CaIrO3-type alumina in #63, at 1.5 GPa | HSE06 | longest distance from Al to its first shell of neighbours 2.032 Å | change in volume -0.703 %
C6H6AlIO2 in #2, at 0.5 GPa | HSE06+D3 | longest distance from Al to its first shell of neighbours 1.713 Å | change in volume -4.321 %